## lacunar spinel Mo4GaSe8
MACE-MPA-0 (machine-learned potential) results
cell volume (52 atoms): 1092 Å³

## Sr3CdB8S16 (P222)
DFT (r2SCAN) results
cell volume: 531.4 Å³
number of formula units Z: 1

## Y4Al5Zn (Amm2)
hybrid DFT (HSE06) results
cell volume (20 atoms): 447.2 Å³
volume per atom: 22.36 Å³

## ZnHg7SSe7 (P3m1)
DFT (r2SCAN) results
cell volume: 452.0 Å³
number of atoms in the cell: 16